Calculated properties

formula & symmetry & theory & result \\
\hline
CaGeO2(O2) & P2_1/c & r²SCAN+rVV10 & unit cell volume 264.5 Å³; number of formula units Z 4 \\
Nb3WTe7Se & R3m & r²SCAN+rVV10 & unit-cell volume (hexagonal axes, Z = 3) 950.0 Å³ \\
IrRhAl2 & P3m1 & DFT (LDA) & conventional cell volume 56.50 Å³; number of formula units Z 1; volume per atom 14.12 Å³ \\
Ca6PuO8 & Fm-3m & r²SCAN+U & unit cell volume 898.8 Å³; number of atoms in the cell 60 \\
hafnium(IV) selenite (Hf(SeO3)2) & Pa-3 & r²SCAN+rVV10 & volume of the unit cell (Z = 4) 588.6 Å³ \\
Zr8VSn2 & Immm & DFT-r2SCAN & cell volume V 487.3 Å³; number of formula units Z 2; volume per atom 22.15 Å³ \\
Ta2NbHfO8 & Pmmm & DFT-r2SCAN & volume of the conventional unit cell (Z = 1) 144.0 Å³ \\
trisodium arsenide (Na3As) & P6_3cm & HSEsol & unit cell volume (Z = 6) 583.9 Å³; volume per atom 24.33 Å³ \\
Zn & R-3m & PET-OMAD-S (machine-learned potential) & unit cell volume (hexagonal axes, 3 atoms) 42.69 Å³ \\
C18H16N2O4 & P-1 & PET-OMat-S+D3(BJ) (machine-learned potential) & unit cell volume (40 atoms) 374.1 Å³; volume per atom 9.353 Å³ \\
Al5P2As2Sb & Imm2 & GFN1-xTB (tight binding) & unit cell volume (20 atoms) 443.0 Å³ \\
Cs2Ce2O5 & C2/m & DFT-r2SCAN & unit cell volume (18 atoms) 424.4 Å³ \\
CdHgSeTe & R3m & DFT-PBE & unit cell volume (hexagonal axes) 399.9 Å³; number of atoms in the cell 12; volume per atom 33.33 Å³ \\
aluminium nitride (AlN) & - & PET-MAD-S 1.6 (machine-learned potential) & cell volume V (4 atoms) 41.62 Å³; volume per atom 10.41 Å³ \\
Hf2Zr3Au3B & P6_3/mcm & DFT-PBE & volume of the unit cell (Z = 2) 340.6 Å³; volume per atom 18.92 Å³ \\
FeCo2Si & Fm-3m & DFT-PBE & cell volume 178.7 Å³; number of formula units Z 4; volume per atom 11.17 Å³ \\